With r2SCAN meta-GGA, we obtain for EuH2 in Pnma a square root of the per-axis mean-square displacement (MSD) of Eu at 298 K of 0.092 Å and a square root of the per-axis mean-square displacement (MSD) of H at 298 K of 0.163 Å.
Calculations on BaIn2P2 in P2_1/m, no. 11 with r2SCAN+rVV10 yield a square root of the per-axis mean-square displacement (MSD) of Ba at 298 K of 0.109 Å, a square root of the per-axis mean-square displacement (MSD) of In at 298 K of 0.099 Å and a square root of the per-axis mean-square displacement (MSD) of P at 298 K of 0.096 Å.
Calculations on BaO3Sr2 in Immm, no. 71 with r2SCAN meta-GGA yield a square root of the per-axis mean-square displacement (MSD) of Ba at 298 K of 0.087 Å, a square root of the per-axis mean-square displacement (MSD) of Sr at 298 K of 0.084 Å and a square root of the per-axis mean-square displacement (MSD) of O at 298 K of 0.099 Å.
Calculations on AsMgPSi in Cc, no. 9 with r2SCAN meta-GGA yield a square root of the per-axis mean-square displacement (MSD) of Mg at 298 K of 0.111 Å, a square root of the per-axis mean-square displacement (MSD) of Si at 298 K of 0.086 Å, a square root of the per-axis mean-square displacement (MSD) of As at 298 K of 0.092 Å and a square root of the per-axis mean-square displacement (MSD) of P at 298 K of 0.091 Å.
With r2SCAN+rVV10, we obtain for As4Cd2GeSn in I-4, no. 82 a square root of the per-axis mean-square displacement (MSD) of Cd at 298 K of 0.132 Å, a square root of the per-axis mean-square displacement (MSD) of Sn at 298 K of 0.104 Å, a square root of the per-axis mean-square displacement (MSD) of Ge at 298 K of 0.099 Å and a square root of the per-axis mean-square displacement (MSD) of As at 298 K of 0.106 Å.
With r2SCAN meta-GGA, we obtain for tetragonal lithium iodate a square root of the per-axis mean-square displacement (MSD) of Li at 298 K of 0.150 Å, a square root of the per-axis mean-square displacement (MSD) of I at 298 K of 0.119 Å and a square root of the per-axis mean-square displacement (MSD) of O at 298 K of 0.161 Å.
With r2SCAN meta-GGA, we obtain for D03 Co3Fe a square root of the per-axis mean-square displacement (MSD) of Fe at 298 K of 0.065 Å and a square root of the per-axis mean-square displacement (MSD) of Co at 298 K of 0.065 Å.
With r2SCAN+U, we obtain for CoO14S2Sm2Te2 in P-1, no. 2 a square root of the per-axis mean-square displacement (MSD) of Sm at 298 K of 0.086 Å, a square root of the per-axis mean-square displacement (MSD) of Co at 298 K of 0.088 Å, a square root of the per-axis mean-square displacement (MSD) of Te at 298 K of 0.089 Å, a square root of the per-axis mean-square displacement (MSD) of S at 298 K of 0.090 Å and a square root of the per-axis mean-square displacement (MSD) of O at 298 K of 0.116 Å.
With r2SCAN meta-GGA, we obtain for La6O12W in R-3, no. 148 a square root of the per-axis mean-square displacement (MSD) of La at 298 K of 0.072 Å, a square root of the per-axis mean-square displacement (MSD) of W at 298 K of 0.061 Å and a square root of the per-axis mean-square displacement (MSD) of O at 298 K of 0.089 Å.
Calculations on gold monosulfide in C2/m, no. 12 with r2SCAN+rVV10 yield a square root of the per-axis mean-square displacement (MSD) of Au at 298 K of 0.119 Å and a square root of the per-axis mean-square displacement (MSD) of S at 298 K of 0.116 Å.
With r2SCAN+U+rVV10, we obtain for manganese tetrafluoride in P2_1/c, no. 14 a square root of the per-axis mean-square displacement (MSD) of Mn at 298 K of 0.099 Å and a square root of the per-axis mean-square displacement (MSD) of F at 298 K of 0.128 Å.
With r2SCAN+U, we obtain for O3VY in P6_3cm, no. 185 a square root of the per-axis mean-square displacement (MSD) of Y at 298 K of 0.062 Å, a square root of the per-axis mean-square displacement (MSD) of V at 298 K of 0.066 Å and a square root of the per-axis mean-square displacement (MSD) of O at 298 K of 0.074 Å.
Calculations on AuCN in P6mm with r2SCAN+rVV10 yield a square root of the per-axis mean-square displacement (MSD) of Au at 298 K of 0.138 Å, a square root of the per-axis mean-square displacement (MSD) of C at 298 K of 0.137 Å and a square root of the per-axis mean-square displacement (MSD) of N at 298 K of 0.146 Å.
Calculations on B6Co21W2 in Fm-3m, no. 225 with r2SCAN meta-GGA yield a square root of the per-axis mean-square displacement (MSD) of W at 298 K of 0.057 Å, a square root of the per-axis mean-square displacement (MSD) of Co at 298 K of 0.060 Å and a square root of the per-axis mean-square displacement (MSD) of B at 298 K of 0.068 Å.
Calculations on Cu3K3P2 in R-3m, no. 166 with r2SCAN meta-GGA yield a square root of the per-axis mean-square displacement (MSD) of K at 298 K of 0.160 Å, a square root of the per-axis mean-square displacement (MSD) of Cu at 298 K of 0.138 Å and a square root of the per-axis mean-square displacement (MSD) of P at 298 K of 0.128 Å.
With r2SCAN+U, we obtain for CrSbO4 in Cmmm a square root of the per-axis mean-square displacement (MSD) of Cr at 298 K of 0.052 Å, a square root of the per-axis mean-square displacement (MSD) of Sb at 298 K of 0.049 Å and a square root of the per-axis mean-square displacement (MSD) of O at 298 K of 0.069 Å.
With r2SCAN+U, we obtain for Mn2Na3O6Sb in C2/m, no. 12 a square root of the per-axis mean-square displacement (MSD) of Na at 298 K of 0.102 Å, a square root of the per-axis mean-square displacement (MSD) of Mn at 298 K of 0.077 Å, a square root of the per-axis mean-square displacement (MSD) of Sb at 298 K of 0.059 Å and a square root of the per-axis mean-square displacement (MSD) of O at 298 K of 0.078 Å.
With r2SCAN meta-GGA, we obtain for HfO6ScTa in P4_2nm, no. 102 a square root of the per-axis mean-square displacement (MSD) of Sc at 298 K of 0.066 Å, a square root of the per-axis mean-square displacement (MSD) of Hf at 298 K of 0.061 Å, a square root of the per-axis mean-square displacement (MSD) of Ta at 298 K of 0.057 Å and a square root of the per-axis mean-square displacement (MSD) of O at 298 K of 0.074 Å.
With r2SCAN+rVV10, we obtain for CdDy2S4 in Fd-3m, no. 227 a square root of the per-axis mean-square displacement (MSD) of Dy at 298 K of 0.100 Å, a square root of the per-axis mean-square displacement (MSD) of Cd at 298 K of 0.109 Å and a square root of the per-axis mean-square displacement (MSD) of S at 298 K of 0.100 Å.
With r2SCAN+rVV10, we obtain for Ga2SiTe in I-42d a square root of the per-axis mean-square displacement (MSD) of Ga at 298 K of 0.105 Å, a square root of the per-axis mean-square displacement (MSD) of Si at 298 K of 0.096 Å and a square root of the per-axis mean-square displacement (MSD) of Te at 298 K of 0.094 Å.
Calculations on Ge2HoIr in Immm, no. 71 with r2SCAN meta-GGA yield a square root of the per-axis mean-square displacement (MSD) of Ho at 298 K of 0.081 Å, a square root of the per-axis mean-square displacement (MSD) of Ir at 298 K of 0.065 Å and a square root of the per-axis mean-square displacement (MSD) of Ge at 298 K of 0.080 Å.
With r2SCAN meta-GGA, we obtain for MnN3Sr2 in P-1, no. 2 a square root of the per-axis mean-square displacement (MSD) of Sr at 298 K of 0.086 Å, a square root of the per-axis mean-square displacement (MSD) of Mn at 298 K of 0.066 Å and a square root of the per-axis mean-square displacement (MSD) of N at 298 K of 0.091 Å.
Calculations on CoVO4 in C2/m with r2SCAN+U yield a square root of the per-axis mean-square displacement (MSD) of Co at 298 K of 0.051 Å, a square root of the per-axis mean-square displacement (MSD) of V at 298 K of 0.056 Å and a square root of the per-axis mean-square displacement (MSD) of O at 298 K of 0.074 Å.